Computed values

Q: What does r²SCAN+U give for Ti2VO4 (Cmmm)?
A: The volume is 11 Å³/atom.

Q: What does SevenNet-l3i5 (machine-learned potential) give for CsAlSe2 (C2/c)?
A: The Voigt–Reuss–Hill shear modulus is 4.96 GPa, the Young's modulus E in the Hill approximation is 12.83 GPa, the ν_VRH is 0.294, the polycrystalline longitudinal sound velocity is 2.190 km s⁻¹, the aggregate shear-wave velocity V_S is 1.183 km s⁻¹ and the θ_D^el is 117.7 K.

Task: estimate the DFT (r2SCAN) result for the 193Ir Mössbauer spectrum of ZrIr2Si2 (P4/nmm).
Answer: mean isomer shift δ with respect to metallic iridium 0.68 mm/s

Task: estimate the DFT (r2SCAN) result for Ni3AgZn4 (R-3m).
Answer: Bader volume averaged over Ni sites 12.6 Å³, Bader volume averaged over Ag sites 16.0 Å³ and Bader volume averaged over Zn sites 11.6 Å³

Q: What does HSE06 + spin-orbit coupling give for negative charge carriers (e⁻) in rock-salt YSb?
A: The largest ratio of power factor to scattering time at 300 K is 1.4 ×10¹⁰ W/(m K² s), the largest ratio of power factor to scattering time at 600 K is 5.7 ×10¹⁰ W/(m K² s) and the largest ratio of power factor to scattering time at 900 K is 13 ×10¹⁰ W/(m K² s).

Q: What does Boltzmann equation in PET-OMat, on a structure that the potential relaxed and DFT didn't give for CuPd3O4 (C2) (temperature: 300)?
A: The mean LTC at 300 K (phonon Boltzmann equation, machine-learned force field) is 30.46 W m-1 K-1, the lattice thermal conductivity along the most conductive direction at 300 K from the Boltzmann transport equation with a machine-learned potential is 34.91 W m-1 K-1, the smallest eigenvalue of κ_lat (ML potential, phonon BTE, T = 300 K) is 27.57 W m-1 K-1, the MLIP-based Boltzmann-transport lattice thermal conductivity anisotropy (highest/lowest direction) at 300 K is 1.27, the orientation-averaged phonon thermal conductivity at 300 K excluding phonon-isotope scattering (BTE with MLIP force constants) is 32.00 W m-1 K-1 and the mean frequency-normalised phonon linewidth at 300 K from MLIP-based Boltzmann transport is 0.70 %.

Task: estimate the DFT (r2SCAN) result for AlTa3O6 (P6322).
Answer: K_0 192 GPa

Task: estimate the HSE06 + spin-orbit coupling result for holes in Y2WO6 (P2/c) (remark: The holes are so heavy that they may hop rather than move in bands, which the calculation assumes).
Answer: thermoelectric power (TEP) at 600 K with doping of 1e+18 per cubic centimetre 806 μV/K, thermoelectric power (TEP) at 600 K with doping of 1e+19 per cubic centimetre 608 μV/K, thermoelectric power (TEP) at 600 K with doping of 1e+20 per cubic centimetre 410 μV/K and thermoelectric power (TEP) at 600 K with doping of 1e+21 per cubic centimetre 214 μV/K

Task: estimate the r²SCAN with HSE06 band edges result for H at an interstitial site in Cu2P7 (C2/m) (in the growth limit that most favours this defect) (remark: further charges may be stable).
Answer: defect formation energy with E_F halfway between the VBM and CBM 1.44 eV

Q: What does DFT (r2SCAN) give for Ca2InIrO6 (P21/c)?
A: The E_hull is 36 meV/atom, the E_coh is 5.17 eV per atom, the theoretical density is 6.56 g/cc and the heat of formation with spin-orbit effects included is -2.112 eV per atom.

Q: What does r²SCAN+rVV10 give for Cs2LaGdS4 (P-3m1)?
A: The m* of holes parallel to the (001) plane is 1.9 m_e and the hole effective mass along the c axis is 14 m_e.

Task: estimate the DFT (r2SCAN) result for Ba8ZrTi7O24 (I4mm).
Answer: ab-plane effective electron mass 0.50 m_e

Q: What does r²SCAN+rVV10 give for Mo0.75W0.25S2 on MgAl2S4?
A: The interlayer binding energy per unit area is 14.8 meV/Å², the interlayer distance is 3.36 angstrom and the interface dipole (ID) is 0.118 eV.

Q: What does DFT (r2SCAN) give for ThTa2O7 (C2/m)?
A: The hole effective mass along the c axis is 0.91 m_e, the effective mass of holes normal to the (100) plane is 1.7 m_e and the hole effective mass along the b axis is 6.5 m_e.

Q: What does DFT (r2SCAN) give for K3Na2TlF9 (P-3m1)?
A: The Fermi-level DOS projected onto Tl 6s orbitals (per eV per Tl atom) is 0.00, the Fermi-level DOS projected onto Tl 6p orbitals (per eV per Tl atom) is 0.001 and the Fermi-level DOS projected onto F 2p orbitals (per eV per F atom) is 1.07.

Q: What does r²SCAN+rVV10 give for W3MoTe6Se2 (P-6m2)?
A: The average phonon frequency ⟨ω⟩ is 157 cm⁻¹, the Debye characteristic temperature from the first moment of the phonon spectrum is 302 K, the largest phonon band gap is 0 cm⁻¹, the zero-point energy is 29.3 meV/atom and the specific isochoric heat capacity c_v at T = 298 K is 0.180 J/g·K.

Q: What does r²SCAN with HSE06 band edges give for a Ga-for-Be substitution in wurtzite BeSe (P63mc)?
A: The unpaired-spin count for q = +1 is 0.00, the unpaired-spin count for q = 0 is 1 and the unpaired-spin count for q = -1 is 0.00.

Task: estimate the DFT (r2SCAN) result for copper-cobalt-phosphorus metallic glass (67 at.% Cu, 22 at.% Co and 11 at.% P) (remark: a learned potential made the glass).
Answer: density (d) 8.416 g/cc, average number of nearest neighbors per atom 11.97, mean nearest-neighbour bond distance 2.523 angstrom and formation energy per atom (E_form) 0.046 eV per atom

Task: estimate the DFT-PBEsol result for Ir4Co6AgRh (Fmm2).
Answer: average distance between Rh and its 12 nearest neighbours 2.612 angstrom

Q: What does r²SCAN+U give for Sr2TaMoO6 (I4/m)?
A: The magnetic moment is 0.0 Bohr magnetons per atom.

Q: What does DFT (r2SCAN) give for V6MoCr (Cmmm)?
A: The Fermi-level DOS projected onto V 3d orbitals (per eV per V atom) is 1.13, the Fermi-level DOS projected onto Mo 4d orbitals (per eV per Mo atom) is 0.43 and the Fermi-level DOS projected onto Cr 3d orbitals (per eV per Cr atom) is 0.87.

Task: estimate the r²SCAN with HSE06 band edges result for a Mg-for-Sc substitution in YSc3O6 (Ia-3).
Answer: emission FWHM at 300 K for electron capture in charge state 0 0.66 eV

Task: estimate the hybrid DFT (HSE06) result for a defect pair of a C-for-N substitution and the N vacancy in beta-Si3N4.
Answer: charge-state transition level (0/+2) referenced to the VBM 1.10 eV, charge-state transition level (0/+2) under the CBM 4.67 eV, charge-state transition level (−1/0) referenced to the VBM 3.52 eV, charge-state transition level (−1/0) under the CBM 2.26 eV, charge-state transition level (−2/−1) referenced to the VBM 3.76 eV and charge-state transition level (−2/−1) under the CBM 2.02 eV

Task: estimate the r²SCAN with HSE06 band edges result for the O self-interstitial in Sr4Ta2O9 (P63/m) (remark: further charges may be stable).
Answer: charge-state transition level (−1/0) referenced to the VBM 2.44 eV, charge-state transition level (−1/0) under the CBM 3.45 eV, charge-state transition level (−2/−1) referenced to the VBM 2.59 eV and charge-state transition level (−2/−1) under the CBM 3.30 eV